DFT results

r2SCAN run on Y2NiZn7 in P-4m2 finished: energy above the convex hull = 65 meV atom⁻¹, cohesive energy E_c = 2.65 eV/atom, electronic density of states at the Fermi level N(E_F) = 0.56 per eV per atom, unenhanced Sommerfeld coefficient γ = 13.1 mJ/(mol K²), crystallographic density D_x = 6.70 g/cm^3
r2SCAN run on Nb₂Mn₃Ir in C2/m finished: energy above the convex hull = 29 meV atom⁻¹, cohesive energy E_c = 5.21 eV/atom, electronic density of states at the Fermi level N(E_F) = 0.91 per eV per atom, unenhanced Sommerfeld coefficient γ = 12.84 mJ/(mol K²), crystallographic density D_x = 10.01 g/cm^3, formation energy per atom including spin-orbit coupling = -0.275 eV/atom
r2SCAN run on BaLaMg2Rh in P4/mmm finished: energy above the convex hull = 41 meV atom⁻¹, cohesive energy E_c = 3.33 eV/atom, electronic density of states at the Fermi level N(E_F) = 0.62 per eV per atom, unenhanced Sommerfeld coefficient γ = 7.25 mJ/(mol K²), crystallographic density D_x = 4.66 g/cm^3
r2SCAN run on La3Ag3Ga in C2/m finished: energy above the convex hull = 55 meV atom⁻¹, cohesive energy E_c = 3.67 eV/atom, electronic density of states at the Fermi level N(E_F) = 0.87 per eV per atom, unenhanced Sommerfeld coefficient γ = 14.35 mJ/(mol K²), crystallographic density D_x = 7.14 g/cm^3
r2SCAN run on Y₅CuS₄ in C2/m finished: energy above the convex hull = 18 meV atom⁻¹, cohesive energy E_c = 5.49 eV/atom, electronic density of states at the Fermi level N(E_F) = 0.43 per eV per atom, unenhanced Sommerfeld coefficient γ = 10.0 mJ/(mol K²), crystallographic density D_x = 4.89 g/cm^3
r2SCAN+rVV10 run on In₃Te₄ in C2/m finished: energy above the convex hull = 63 meV atom⁻¹, cohesive energy E_c = 2.93 eV/atom, electronic density of states at the Fermi level N(E_F) = 0.23 per eV per atom, unenhanced Sommerfeld coefficient γ = 3.78 mJ/(mol K²), crystallographic density D_x = 6.44 g/cm^3, formation energy per atom including spin-orbit coupling = -0.362 eV/atom
r2SCAN run on Co₂Te₅ in C2/c finished: energy above the convex hull = 53 meV atom⁻¹, cohesive energy E_c = 3.06 eV/atom, electronic density of states at the Fermi level N(E_F) = 0.36 per eV per atom, unenhanced Sommerfeld coefficient γ = 5.88 mJ/(mol K²), crystallographic density D_x = 7.70 g/cm^3, formation energy per atom including spin-orbit coupling = -0.087 eV/atom
r2SCAN+rVV10 run on NaBeCrTe₃ in Cmcm finished: energy above the convex hull = 84 meV atom⁻¹, cohesive energy E_c = 3.29 eV/atom, electronic density of states at the Fermi level N(E_F) = 0.14 per eV per atom, unenhanced Sommerfeld coefficient γ = 2.04 mJ/(mol K²), crystallographic density D_x = 5.17 g/cm^3, formation energy per atom including spin-orbit coupling = -0.567 eV/atom
r2SCAN run on U₂N₃H in C2/m finished: energy above the convex hull = 0.0 meV atom⁻¹, cohesive energy E_c = 6.02 eV/atom, electronic density of states at the Fermi level N(E_F) = 0.52 per eV per atom, unenhanced Sommerfeld coefficient γ = 7.44 mJ/(mol K²), crystallographic density D_x = 11.48 g/cm^3, formation energy per atom including spin-orbit coupling = -1.481 eV/atom
r2SCAN run on Ta₃C₂P in P6₃/mmc finished: energy above the convex hull = 57 meV atom⁻¹, cohesive energy E_c = 7.82 eV/atom, electronic density of states at the Fermi level N(E_F) = 0.35 per eV per atom, unenhanced Sommerfeld coefficient γ = 4.92 mJ/(mol K²), crystallographic density D_x = 13.18 g/cm^3, formation energy per atom including spin-orbit coupling = -0.738 eV/atom
r2SCAN run on La2MnVS6 in P21/c finished: energy above the convex hull = 22 meV atom⁻¹, cohesive energy E_c = 5.14 eV/atom, electronic density of states at the Fermi level N(E_F) = 0.07 per eV per atom, unenhanced Sommerfeld coefficient γ = 1.6 mJ/(mol K²), crystallographic density D_x = 4.55 g/cm^3
r2SCAN run on NiPd14Ag in Amm2 finished: energy above the convex hull = 33 meV atom⁻¹, cohesive energy E_c = 4.04 eV/atom, electronic density of states at the Fermi level N(E_F) = 1.03 per eV per atom, unenhanced Sommerfeld coefficient γ = 38.7 mJ/(mol K²), crystallographic density D_x = 11.52 g/cm^3
r2SCAN+rVV10 run on RbAgCmTe₃ in Cmcm finished: energy above the convex hull = 58 meV atom⁻¹, cohesive energy E_c = 3.63 eV/atom, electronic density of states at the Fermi level N(E_F) = 0.55 per eV per atom, unenhanced Sommerfeld coefficient γ = 1.55 ×10⁻⁴ k_B/K per atom, crystallographic density D_x = 6.74 g/cm^3, net magnetisation = 0.00 μB per formula unit
r2SCAN run on SmCu₄Al₈ in I4/mmm finished: energy above the convex hull = 0.0 meV atom⁻¹, electronic density of states at the Fermi level N(E_F) = 0.24 per eV per atom, unenhanced Sommerfeld coefficient γ = 7.5 mJ/(mol K²), crystallographic density D_x = 5.24 g/cm^3
r2SCAN run on Ba2Ag3Al in Fmmm finished: energy above the convex hull = 63 meV atom⁻¹, cohesive energy E_c = 2.94 eV/atom, electronic density of states at the Fermi level N(E_F) = 0.70 per eV per atom, unenhanced Sommerfeld coefficient γ = 9.90 mJ/(mol K²), crystallographic density D_x = 5.71 g/cm^3
r2SCAN run on Sr₂CaPt₇Si₂ in R3̄m finished: energy above the convex hull = 10 meV atom⁻¹, cohesive energy E_c = 5.56 eV/atom, electronic density of states at the Fermi level N(E_F) = 0.33 per eV per atom, unenhanced Sommerfeld coefficient γ = 9.4 mJ/(mol K²), crystallographic density D_x = 12.12 g/cm^3, formation energy per atom including spin-orbit coupling = -0.965 eV/atom
r2SCAN run on Hf4PdN2 in Cmcm finished: energy above the convex hull = 27 meV atom⁻¹, cohesive energy E_c = 6.93 eV/atom, electronic density of states at the Fermi level N(E_F) = 0.45 per eV per atom, unenhanced Sommerfeld coefficient γ = 7.49 mJ/(mol K²), crystallographic density D_x = 13.32 g/cm^3, formation energy per atom including spin-orbit coupling = -1.340 eV/atom
r2SCAN run on Ag₄Te₃S₈ in R3̄m finished: energy above the convex hull = 117 meV atom⁻¹, cohesive energy E_c = 2.75 eV/atom, electronic density of states at the Fermi level N(E_F) = 0.13 per eV per atom, unenhanced Sommerfeld coefficient γ = 4.8 mJ/(mol K²), crystallographic density D_x = 5.09 g/cm^3, formation energy per atom including spin-orbit coupling = 0.054 eV/atom
r2SCAN+rVV10 run on AgBi₂SnSe₅ in Cmc2₁ finished: energy above the convex hull = 90 meV atom⁻¹, cohesive energy E_c = 3.12 eV/atom, electronic density of states at the Fermi level N(E_F) = 0.25 per eV per atom, unenhanced Sommerfeld coefficient γ = 5.22 mJ/(mol K²), crystallographic density D_x = 7.10 g/cm^3, formation energy per atom including spin-orbit coupling = -0.260 eV/atom
r2SCAN run on LaSc₂Au₄Zn in R3̄m finished: energy above the convex hull = 85 meV atom⁻¹, cohesive energy E_c = 4.13 eV/atom, electronic density of states at the Fermi level N(E_F) = 0.58 per eV per atom, unenhanced Sommerfeld coefficient γ = 11.04 mJ/(mol K²), crystallographic density D_x = 10.63 g/cm^3, formation energy per atom including spin-orbit coupling = -0.760 eV/atom
r2SCAN run on Mg₃Rh₂ in P4/mbm finished: energy above the convex hull = 52 meV atom⁻¹, cohesive energy E_c = 3.60 eV/atom, electronic density of states at the Fermi level N(E_F) = 0.21 per eV per atom, unenhanced Sommerfeld coefficient γ = 2.45 mJ/(mol K²), crystallographic density D_x = 5.54 g/cm^3
r2SCAN run on Tb₃ReB₇ in Cmcm (remark: 4f levels left out) finished: energy above the convex hull = 0.0 meV atom⁻¹, electronic density of states at the Fermi level N(E_F) = 0.32 per eV per atom, unenhanced Sommerfeld coefficient γ = 8.2 mJ/(mol K²), crystallographic density D_x = 9.30 g/cm^3, formation energy per atom including spin-orbit coupling = -0.657 eV/atom
r2SCAN run on LaAg₅ in P6/mmm finished: energy above the convex hull = 36 meV atom⁻¹, cohesive energy E_c = 3.21 eV/atom, electronic density of states at the Fermi level N(E_F) = 0.52 per eV per atom, unenhanced Sommerfeld coefficient γ = 7.38 mJ/(mol K²), crystallographic density D_x = 8.84 g/cm^3
r2SCAN run on Zr3Cu4Si6 in I4/mmm finished: energy above the convex hull = 0.0 meV atom⁻¹, cohesive energy E_c = 5.20 eV/atom, electronic density of states at the Fermi level N(E_F) = 0.21 per eV per atom, unenhanced Sommerfeld coefficient γ = 6.4 mJ/(mol K²), crystallographic density D_x = 5.95 g/cm^3